* hexagonal Mn3Fe2Si3 (space group P63/mcm): r²SCAN mean phonon frequency (Mn) 194 cm-1, mean phonon frequency (Fe) 241 cm-1, mean phonon frequency (Si) 327 cm-1
* tetragonal K5AgO2S (space group P4/mmm), V_O defect, optimal growth conditions for forming the defect: r2SCAN+rVV10 with HSE06 band edges formation energy with Fermi level in mid gap 1.28 eV
* rhombohedral TiV(PO4)3 (space group R-3): r2SCAN+U+rVV10 energy of formation -2.56 eV/atom
* CsRbAuSb (space group P21/m): r2SCAN+rVV10 energy above hull 0.0 meV/atom, cohesive energy 2.66 eV/atom, density 5.76 g/cm³, formation energy with spin-orbit coupling -0.597 eV/atom
* C3H5BrCuN3S (space group P21/c): r2SCAN+rVV10 mean electron mass 2.90 m_e
* NaCl-type gallium telluride, under uniaxial strain of -3% in the [111] direction, other dimensions fixed: GGA-PBEsol lowest optical phonon at the zone centre (negative if imaginary) 98.79 cm⁻¹
* orthorhombic CaMg2CrN4 (space group Pmn21), p-type carriers: r2SCAN + spin-orbit coupling Seebeck coefficient at 900 K (doping 1e+18 per cm³) 840 μV/K, Seebeck coefficient at 900 K (doping 1e+19 per cm³) 642 μV/K, Seebeck coefficient at 900 K (doping 1e+20 per cm³) 444 μV/K, Seebeck coefficient at 900 K (doping 1e+21 per cm³) 247 μV/K
* orthorhombic calcium monosilicide (space group P212121): r²SCAN mean electron mass 0.92 m_e
* orthorhombic B3NP2 (space group Imm2): PET-OMAD-S (machine-learned potential) (remark: without LO-TO splitting) top optical phonon 972 cm-1
* rhombohedral Ba2PdS (space group R-3m): GGA-PBEsol shear modulus (Hill average) 19.40 GPa, Young's modulus (Hill average) 49.90 GPa, elastic constant C11 62.40 GPa, elastic constant C12 22.46 GPa, elastic constant C13 29.62 GPa
* AgCdInS3 (space group Cm): G₀W₀@r2SCAN (remark: or more) hole mass by G0W0, in the heaviest direction 50 mₑ
* orthorhombic Ca2HfO4 (space group Pbam), Ca_i defect: r2SCAN with HSE06 band edges (remark: further charges may be stable) unpaired electrons (charge +2) 0.00, unpaired electrons (charge +1) 1, unpaired electrons (charge 0) 0.00
* rhombohedral Ti4Co8Ga3Ge (space group R-3m): r²SCAN mean Bader basin volume (Ti) 9.2 Å³, mean Bader basin volume (Co) 13.2 Å³, mean Bader basin volume (Ga) 13.0 Å³, mean Bader basin volume (Ge) 14.7 Å³
* rhombohedral Cs4KLiFe2F12 (space group R-3m): HSE sizes of the largest moments within atomic spheres (Fe) 4.09 μB
* hexagonal Sr2Mg17 (space group P63/mmc): r²SCAN (remark: without LO-TO splitting) top optical phonon 316 cm-1
* Hf4AlC2 (space group Cmcm): r²SCAN permittivity at 633 nm (ε1) 4.0, permittivity at 633 nm (ε2) 14
* SeO2 (space group P42/mbc): r2SCAN+D3(BJ) computed smallest direct gap 4.220 eV
* orthorhombic Ru2Ir (space group Cmcm), Mössbauer signal from 99Ru nuclei: r²SCAN mean isomer shift against Ru metal -0.08 mm/s
* triclinic Ag6Mo10O33 (space group P-1), Ag_i defect: r2SCAN with HSE06 band edges (remark: further charges may be stable) zero phonon line (hole capture at charge 0) 2.42 eV, relaxation energy (hole capture at charge 0) 0.51 eV, mean phonon energy (hole capture at charge 0) 79 meV, classical barrier to nonradiative capture (hole capture at charge 0) 1.79 eV, emission peak if radiative (hole capture at charge 0) 1.91 eV, emission width at 300 K (hole capture at charge 0) 0.49 eV
* monoclinic Sc4Ta2Sn3C3 (space group C2/c): r²SCAN nearest neighbours (Ta–C) 2.15 Å, nearest neighbours (Sc–C) 2.30 Å, nearest neighbours (Sc–Sn) 3.05 Å
* orthorhombic Ni3ZnB (space group Pmma): r²SCAN permittivity at 633 nm (ε1) -4.1, permittivity at 633 nm (ε2) 20
* monoclinic Tl3NpSn2Te6 (space group C2/m): r2SCAN+rVV10 mean Bader charge (Tl) 0.45 e, mean Bader charge (Np) 1.64 e, mean Bader charge (Sn) 0.76 e, mean Bader charge (Te) -0.75 e
* cubic LiZn(100) grown on orthorhombic PbZrO3(001): r2SCAN+rVV10 shortest distance across 1.84 Å, interface dipole 0.796 eV
* BaRhPdSn2 (space group P4/nmm): r²SCAN field gradient Vzz (Ba) -0.73 ×10²¹ V/m², field gradient's asymmetry (Ba) 0.00, quadrupole coupling size (Ba) 4.17 MHz, highest NQR line (Ba) 2.09 MHz, field gradient Vzz (Rh) -0.52 ×10²¹ V/m², field gradient's asymmetry (Rh) 0.00